With r2SCAN+U, we obtain for Ba3Cr2MoO9 (P63/mmc) (at 300 K) a frequency below which phonons contribute 50% of κ_L of 60 cm-1 and a frequency below which phonons contribute 90% of κ_L of 225 cm-1.
With r²SCAN, we obtain for Ga2Al4O9 (P-3c1) (T/K = 300) a frequency below which phonons contribute 50% of κ_L of 107 cm-1 and a frequency below which phonons contribute 90% of κ_L of 196 cm-1.
With r2SCAN+U, we obtain for TaVO4 (C2/m) (T/K = 600) a frequency below which phonons contribute 50% of κ_L of 68 cm-1 and a frequency below which phonons contribute 90% of κ_L of 274 cm-1.
With r²SCAN, we obtain for Bi2CuO4 (I4cm) (at 300 K) a frequency below which phonons contribute 50% of κ_L of 40 cm-1 and a frequency below which phonons contribute 90% of κ_L of 195 cm-1.
Calculations on MnGeTeO6 (P312) (T/K = 300) with r2SCAN+U yield a frequency below which phonons contribute 50% of κ_L of 89 cm-1 and a frequency below which phonons contribute 90% of κ_L of 224 cm-1.
With r²SCAN, we obtain for alpha-quartz-type GaAsO4 (P3_121) (T/K = 600) a frequency below which phonons contribute 50% of κ_L of 45 cm-1 and a frequency below which phonons contribute 90% of κ_L of 126 cm-1.
Calculations on CaCuO2 (P4/mmm) (T/K = 300) with r²SCAN yield a frequency below which phonons contribute 50% of κ_L of 140 cm-1 and a frequency below which phonons contribute 90% of κ_L of 289 cm-1.
With r²SCAN, we obtain for BaSr5O6 (C2/m) (T/K = 300) a frequency below which phonons contribute 50% of κ_L of 47 cm-1 and a frequency below which phonons contribute 90% of κ_L of 148 cm-1.
With r2SCAN+rVV10, we obtain for Ag2In2SeS3 (C2) (at 300 K) a frequency below which phonons contribute 50% of κ_L of 35 cm-1 and a frequency below which phonons contribute 90% of κ_L of 93 cm-1.
Calculations on SrP3 (C2/m) (at 600 K) with r²SCAN yield a frequency below which phonons contribute 50% of κ_L of 47 cm-1 and a frequency below which phonons contribute 90% of κ_L of 112 cm-1.
With r²SCAN, we obtain for Sr3BiAlO6 (P21/c) (at 300 K) a frequency below which phonons contribute 50% of κ_L of 51 cm-1 and a frequency below which phonons contribute 90% of κ_L of 415 cm-1.
Calculations on Mg3NiO4 (Cmmm) (T/K = 300) with r2SCAN+U yield a frequency below which phonons contribute 50% of κ_L of 98 cm-1 and a frequency below which phonons contribute 90% of κ_L of 346 cm-1.
Calculations on alpha-KGdW2O8 (T/K = 300) with r²SCAN yield a frequency below which phonons contribute 50% of κ_L of 51 cm-1 and a frequency below which phonons contribute 90% of κ_L of 327 cm-1.
With r2SCAN+rVV10, we obtain for Nb3SeBr7 (P3m1) (T/K = 600) a frequency below which phonons contribute 50% of κ_L of 37 cm-1 and a frequency below which phonons contribute 90% of κ_L of 77 cm-1.
Calculations on CoFeAlO4 (P4122) (at 600 K) with r2SCAN+U yield a frequency below which phonons contribute 50% of κ_L of 76 cm-1 and a frequency below which phonons contribute 90% of κ_L of 134 cm-1.
With r²SCAN, we obtain for Sr2RuH6 (Fm-3m) (T/K = 300) a frequency below which phonons contribute 50% of κ_L of 83 cm-1 and a frequency below which phonons contribute 90% of κ_L of 136 cm-1.